At the r2SCAN + SOC level, hole-type charge carriers in CuAg2PSe4 (I-4, #82) (remark: The undoped crystal's own electrons and holes change the coefficient by 10 μV/K or more up to 10¹⁸ per cm³ at 600 K and up to 10¹⁹ at 900 K, and the second set's often at heavier doping and lower temperature too. Those values, of which some even have their sign reversed, hang on the gap, and on giving electrons and holes the same relaxation time. r2SCAN usually makes a gap too narrow. HSE06 gives these bands a gap of 1.22 eV) shows a maximum PF/τ at 300 K of 36 ×10¹⁰ W/(m K² s), a maximum PF/τ at 600 K of 64 ×10¹⁰ W/(m K² s) and a maximum PF/τ at 900 K of 73 ×10¹⁰ W/(m K² s). At the r2SCAN + SOC level, conduction electrons in InRh2Ta2Sb (I-42d, #122) (remark: The undoped crystal's own electrons and holes change the coefficient by 10 μV/K or more up to 10¹⁸ per cm³ at 900 K, and the second set's often at heavier doping and lower temperature too. Those values hang on the gap, and on giving electrons and holes the same relaxation time. HSE06 gives these bands a gap of 1.21 eV) shows a maximum PF/τ at 300 K of 7.3 ×10¹⁰ W/(m K² s), a maximum PF/τ at 600 K of 18 ×10¹⁰ W/(m K² s) and a maximum PF/τ at 900 K of 27 ×10¹⁰ W/(m K² s). At the HSE06 + SOC level, conduction electrons in orthorhombic GeS2 shows a maximum PF/τ at 300 K of 9.9 ×10¹⁰ W/(m K² s), a maximum PF/τ at 600 K of 23 ×10¹⁰ W/(m K² s) and a maximum PF/τ at 900 K of 35 ×10¹⁰ W/(m K² s). According to r2SCAN + SOC, holes in AgCuIn2Se4 (I-4) (remark: The undoped crystal's own electrons and holes change the coefficient by 10 μV/K or more up to 10¹⁸ per cm³ at 300 K, up to 10¹⁹ at 600 K and up to 10²⁰ at 900 K, and the second set's often at heavier doping and lower temperature too. Those values, of which some even have their sign reversed, hang on the gap, and on giving electrons and holes the same relaxation time. r2SCAN usually makes a gap too narrow. HSE06 gives these bands a gap of 0.77 eV) has a maximum PF/τ at 300 K of 13 ×10¹⁰ W/(m K² s), a maximum PF/τ at 600 K of 37 ×10¹⁰ W/(m K² s) and a maximum PF/τ at 900 K of 56 ×10¹⁰ W/(m K² s). At the r2SCAN + SOC level, hole-type charge carriers in GaInCu2Te2Se2 (C2, #5) (remark: The undoped crystal's own electrons and holes change the coefficient by 10 μV/K or more up to 10¹⁹ per cm³ at 600 K and up to 10¹⁹ at 900 K, and the second set's often at heavier doping and lower temperature too. Those values, of which some even have their sign reversed, hang on the gap, and on giving electrons and holes the same relaxation time. r2SCAN usually makes a gap too narrow. HSE06 gives these bands a gap of 0.84 eV) shows a maximum power factor divided by relaxation time at 300 K with a Seebeck coefficient magnitude of at least 100 μV/K of 5.8 ×10¹⁰ W/(m K² s) and a maximum power factor divided by relaxation time at 600 K with a Seebeck coefficient magnitude of at least 100 μV/K of 27 ×10¹⁰ W/(m K² s). According to HSE06 + SOC, hole-type charge carriers in Ga3Sr3Ge2SbO14 (P321, #150) (remark: The holes are so heavy that they may hop rather than move in bands, which the calculation assumes) has a maximum PF/τ at 300 K of 12 ×10¹⁰ W/(m K² s), a maximum PF/τ at 600 K of 14 ×10¹⁰ W/(m K² s) and a maximum PF/τ at 900 K of 13 ×10¹⁰ W/(m K² s). According to HSE06 + SOC, electrons in CaLaAgF6 (P3) has a maximum PF/τ at 300 K of 3.4 ×10¹⁰ W/(m K² s), a maximum PF/τ at 600 K of 9.0 ×10¹⁰ W/(m K² s) and a maximum PF/τ at 900 K of 15 ×10¹⁰ W/(m K² s). At the HSE06 + SOC level, conduction electrons in Bi2ZnSr (I4/mmm, #139) shows a maximum PF/τ at 300 K of 74 ×10¹⁰ W/(m K² s), a maximum PF/τ at 600 K of 130 ×10¹⁰ W/(m K² s) and a maximum PF/τ at 900 K of 130 ×10¹⁰ W/(m K² s). According to r2SCAN + SOC, holes in BaAgAuGeSe4 (C2) (remark: The undoped crystal's own electrons and holes change the coefficient by 10 μV/K or more up to 10¹⁸ per cm³ at 600 K and up to 10¹⁹ at 900 K, and the second set's often at heavier doping and lower temperature too. Those values hang on the gap, and on giving electrons and holes the same relaxation time. r2SCAN usually makes a gap too narrow. HSE06 gives these bands a gap of 0.81 eV) has a maximum PF/τ at 300 K of 3.0 ×10¹⁰ W/(m K² s), a maximum PF/τ at 600 K of 8.0 ×10¹⁰ W/(m K² s) and a maximum PF/τ at 900 K of 14 ×10¹⁰ W/(m K² s). At the r2SCAN + SOC level, conduction electrons in hexagonal Al2SrO4 (P63, #173) shows a maximum PF/τ at 300 K of 2.7 ×10¹⁰ W/(m K² s), a maximum PF/τ at 600 K of 7.5 ×10¹⁰ W/(m K² s) and a maximum PF/τ at 900 K of 14 ×10¹⁰ W/(m K² s). According to r2SCAN + SOC, holes in Cu2ZnSiSeS3 (Cm) has a maximum PF/τ at 300 K of 19 ×10¹⁰ W/(m K² s), a maximum PF/τ at 600 K of 48 ×10¹⁰ W/(m K² s) and a maximum PF/τ at 900 K of 66 ×10¹⁰ W/(m K² s). At the DFT-HSE06 level, conduction electrons in NaErPO4F (C2/m, #12) shows a maximum PF/τ at 300 K of 2.9 ×10¹⁰ W/(m K² s), a maximum PF/τ at 600 K of 8.1 ×10¹⁰ W/(m K² s) and a maximum PF/τ at 900 K of 15 ×10¹⁰ W/(m K² s). According to HSE06 + SOC, conduction electrons in Sr2BaSb2 (P-3m1, #164) has a maximum PF/τ at 300 K of 9.6 ×10¹⁰ W/(m K² s), a maximum PF/τ at 600 K of 26 ×10¹⁰ W/(m K² s) and a maximum PF/τ at 900 K of 41 ×10¹⁰ W/(m K² s). At the r2SCAN + SOC level, conduction electrons in TaLi5O5 (C2/c, #15) shows a maximum PF/τ at 300 K of 3.6 ×10¹⁰ W/(m K² s), a maximum PF/τ at 600 K of 9.7 ×10¹⁰ W/(m K² s) and a maximum PF/τ at 900 K of 17 ×10¹⁰ W/(m K² s). According to HSE06 + SOC, conduction electrons in AuSr2P (P21/m, #11) has a maximum power factor divided by relaxation time at 600 K with a Seebeck coefficient magnitude of at least 100 μV/K of 21 ×10¹⁰ W/(m K² s). According to r2SCAN + SOC, hole-type charge carriers in Ga2SiTe (I-42d, #122) (remark: The undoped crystal's own electrons and holes change the coefficient by 10 μV/K or more up to 10¹⁸ per cm³ at 900 K, and the second set's often at heavier doping and lower temperature too. Those values hang on the gap, and on giving electrons and holes the same relaxation time. r2SCAN usually makes a gap too narrow. HSE06 gives these bands a gap of 1.28 eV) has a maximum power factor divided by relaxation time at 300 K with a Seebeck coefficient magnitude of at least 100 μV/K of 5.9 ×10¹⁰ W/(m K² s) and a maximum power factor divided by relaxation time at 600 K with a Seebeck coefficient magnitude of at least 100 μV/K of 24 ×10¹⁰ W/(m K² s).